Simulation summary

Within Boltzmann equation in PET-MAD, on a structure that the potential relaxed and DFT didn't, MgTe (space group F-43m) (temperature: 300) is found to have a coherence (tunnelling) conductivity normalised to total κL at 300 K (BTE, MLIP force constants) of 1.00 %, a fraction of the scattering of heat-carrying phonons arising from four-phonon (4ph) processes at 300 K in a Boltzmann transport calculation with a machine learning interatomic potential (MLIP) of 20.0 %, a κ-weighted median phonon MFP (MLIP, BTE, 300 K) of 166.9 nm, a κ_lat (a axis, 300 K, MLIP-BTE) of 16.90 W/(m K), a MLIP-BTE κl ∥ b at 300 K of 16.90 W/(m K) and a κL along c at 300 K (MLIP-BTE) of 16.90 W/(m K).

ZnGeN2 (space group I-42d) (temperature: 300) was studied in Boltzmann equation in PET-MAD, on a structure that the potential relaxed and DFT didn't, where its coherence (tunnelling) conductivity normalised to total κL at 300 K (BTE, MLIP force constants) equals 1.00 %, its fraction of the scattering of heat-carrying phonons arising from four-phonon (4ph) processes at 300 K in a Boltzmann transport calculation with a machine learning interatomic potential (MLIP) equals 3.0 %, its κ-weighted median phonon MFP (MLIP, BTE, 300 K) equals 302.4 nm, its κ_lat (a axis, 300 K, MLIP-BTE) equals 62.86 W/(m K), its MLIP-BTE κl ∥ b at 300 K equals 62.86 W/(m K) and its κL along c at 300 K (MLIP-BTE) equals 67.79 W/(m K).

YScTe2Se2 (space group P-1) (temperature: 300) was studied in Boltzmann equation in PET-MAD, on a structure that the potential relaxed and DFT didn't, where its coherence (tunnelling) conductivity normalised to total κL at 300 K (BTE, MLIP force constants) equals 12.90 %, its fraction of the scattering of heat-carrying phonons arising from four-phonon (4ph) processes at 300 K in a Boltzmann transport calculation with a machine learning interatomic potential (MLIP) equals 6.1 %, its κ-weighted median phonon MFP (MLIP, BTE, 300 K) equals 15.8 nm, its κ_lat (a axis, 300 K, MLIP-BTE) equals 1.46 W/(m K), its MLIP-BTE κl ∥ b at 300 K equals 1.37 W/(m K) and its κL along c at 300 K (MLIP-BTE) equals 1.28 W/(m K).

Within Boltzmann equation in PET-MAD, on a structure that the potential relaxed and DFT didn't, YSi8O (space group R-3m) (temperature: 300) is found to have a coherence (tunnelling) conductivity normalised to total κL at 300 K (BTE, MLIP force constants) of 2.47 %, a fraction of the scattering of heat-carrying phonons arising from four-phonon (4ph) processes at 300 K in a Boltzmann transport calculation with a machine learning interatomic potential (MLIP) of 6.2 %, a κ-weighted median phonon MFP (MLIP, BTE, 300 K) of 60.4 nm, a κ_lat (a axis, 300 K, MLIP-BTE) of 37.79 W/(m K), a MLIP-BTE κl ∥ b at 300 K of 37.79 W/(m K) and a κL along c at 300 K (MLIP-BTE) of 12.82 W/(m K).